Calculated properties

With r²SCAN, we obtain for cubic CaCeF₆ (Fm-3m, #225) an energy separation between the two lowest conduction bands of 0.24 eV, an effective mass of a hole (m*h) of 7.1 m0, a valence-band density-of-states effective mass of 43 m0, a NV (300 K) of 7e+21 cm^-3 and a splitting of the top two valence bands of 0.00 eV.

Calculations on hexagonal LaSiO₃F (P-62c, #190) with r²SCAN yield an energy separation between the two lowest conduction bands of 0.00 eV, an effective mass of a hole (m*h) of 2.6 m0, a valence-band density-of-states effective mass of 5.1 m0, a NV (300 K) of 2.9e+20 cm^-3 and a splitting of the top two valence bands of 0.00 eV.